Simulation summary

## Ti3Co2Zn (space group P4/mmm)
DFT-r2SCAN results
unit cell volume: 81.81 Å³
number of atoms in the cell: 6
volume per atom: 13.63 Å³